C6H26As2Mn3N8S6 in P-1 was studied in r2SCAN+rVV10, where its computed energy band gap equals 1.70 eV. Within HSE06, BaMg2As2O8 in R-3 is found to have a computed energy band gap of 5.75 eV. ordered ScIn0.5Al2.5 in P4/mmm was studied in r2SCAN, where its computed energy band gap equals 0.00 eV. CaZnGa in Pnma was studied in r2SCAN, where its computed energy band gap equals 0.00 eV. Be2Ge2P3As in C2 was studied in HSE06, where its computed energy band gap equals 1.49 eV. Within HSE06, Sc6GeSi2Se3 in C2/m is found to have a computed energy band gap of 0.00 eV. alpha-bismuth tantalate was studied in BEEF-vdW, where its computed energy band gap equals 3.07 eV. As measured, BiTaO4 (phase not stated) has a band gap of 2.7 eV. LiSbS2 in Pnma (at 3 GPa) was studied in M08-HX, where its computed energy band gap equals 4.83 eV. Within r2SCAN+rVV10, Tl4Pu3TiS8 in R-3m is found to have a computed energy band gap of 0.38 eV. Within evGW0@r2SCAN, Y3TaO7 in Cmcm (+6.75% shear strain between [001] and [100]) is found to have a computed energy band gap of 5.59 eV. Al3CO2 in P21/c was studied in r2SCAN+rVV10, where its computed energy band gap equals 2.89 eV. Within r2SCAN+U+rVV10, K3LiMn2Br9 in P-3m1 is found to have a computed energy band gap of 0.00 eV. Hg3OCl4 in P213 was studied in HSE06, where its computed energy band gap equals 2.73 eV. rock-salt scandium bismuthide was studied in HSE06, where its computed energy band gap equals 0.00 eV. Within r2SCAN+U+rVV10, NiReF6 in P-1 is found to have a computed energy band gap of 2.48 eV. Within r2SCAN+U, Cs4CaPu3O12 in R-3 is found to have a computed energy band gap of 1.22 eV.